Computed values

According to PBEsol, Ag1 La2 Si3 in P-6m2 has a DOS near EF (about ±0.2 eV) of 0.623 states/eV per atom, a Hill-averaged shear modulus GH of 38.31 GPa, a modulus of elasticity (Hill average) of 100.1 GPa, an elastic constant C11 of 134.1 GPa, an elastic constant C12 of 84.55 GPa and an elastic constant C13 of 57.05 GPa.

At the HSE06 level, Ag2 Be1 Se4 Sn1 in I-4 shows a computed electronic band gap of 1.5 eV.

According to PBEsol, NiAs-type PtSn in P6₃/mmc has a magnetic moment per atom of 0.0 Bohr magnetons per atom.

According to r2SCAN, Cr2NiRh2 in C2/m has a magnetic moment per atom of 0.0 Bohr magnetons per atom.

According to r2SCAN, V2W6Mo in P-3m1 has a real part of the dielectric constant at a wavelength of 633 nm of -0.88 and an absorptive part ε2 of the complex permittivity for 633 nm light of 25.

According to r2SCAN, the (100) face of CdSe (cadmium selenide) in P4₂/mnm has a surface energy of 0.2 J/m2.

According to r2SCAN, Cr₂B (dichromium boride) in C2/m has an absorption cross section per unit volume of a small sphere in water from 400 to 700 nm of 9.2 μm²/μm³ and an absorption cross section per unit volume of a small sphere in water from 700 to 1350 nm of 4.0 μm²/μm³.

According to r2SCAN+rVV10, Br1 Re1 Th1 in P-3m1 has a ħω_p of 2.22 eV, an rms Fermi velocity ⟨v_F²⟩^(1/2) of 3.21 ×10⁵ m/s, a figure of merit ρ0λ of 36.1 ×10⁻¹⁶ Ω m², a minimum unscreened plasma frequency of 0.12 eV, a maximum plasma frequency of 2.72 eV and a product of resistivity and electron mean free path along the most favourable axis of 24.1 ×10⁻¹⁶ Ω m².

According to r2SCAN+rVV10, Im-3m Ta(110) on I4/mmm Ca2ZnN2(001), fit 3 (remark: this method failed a lab check: work of separation) has a work per unit area to separate the interface into two free surfaces of 2.28 J/m2.

According to r2SCAN, 14H-silicon carbide has an elastic shear modulus of 203 GPa and a modulus of elasticity of 469 GPa. In the lab, SiC (phase not stated) shows a shear modulus of 179 GPa (ceramic, armour-grade tile, density 3.152 g/cm3, ultrasonic). In the lab, SiC (α (mainly 6H), P63mc) shows a Young's modulus of 410 GPa (ceramic, 99.3% dense, sintered with 3700 ppm B, minor graphite).

According to r2SCAN+rVV10, C6H6ClN3O2 in Pc has a H–N nearest-neighbor distance of 1.01 Å, a C–H nearest-neighbor distance of 1.08 Å, a C–O nearest-neighbor distance of 1.22 Å, a C–N nearest-neighbor distance of 1.31 Å, a shortest C–C distance of 1.38 Å and a C–Cl nearest-neighbor distance of 1.74 Å.

According to G0W0@r2SCAN (with r2SCAN's spin-orbit coupling added), CuPt-ordered Ga₀.₅Al₀.₅As in R3m has a computed minimum direct band gap (G0W0+SOC) of 1.82 eV and a computed energy of the minimum direct gap above Eg in G₀W₀ with SO coupling of 0.00 eV.